- Hf3FeRu4 (P4/mmm): DFT-r2SCAN Hf 5d PDOS at E_F (states/eV/Hf atom) 0.16, Fe 3d PDOS at E_F (states/eV/Fe atom) 0.18, Ru 4d PDOS at E_F (states/eV/Ru atom) 0.20
- KYbAsS4 (P21/m): r²SCAN+rVV10 DOS-weighted average of E − E_VBM over occupied As 4s states -9.80 eV, number of 4p electrons per arsenic atom in filled states 2.7, number of 3p electrons per sulfur atom in filled states 4.6, DOS-weighted average of E − E_VBM over occupied S 3p states -3.95 eV
- InO (indium monoxide) (I4/mmm): r²SCAN+SOC undoped Seebeck coefficient α at 600 K (scattering rate ∝ DOS) -881 μV/K, undoped Seebeck coefficient α at 900 K (scattering rate ∝ DOS) -592 μV/K
- BiAuOSe (Cmme): DFT-PBEsol heat of formation -0.63 eV per atom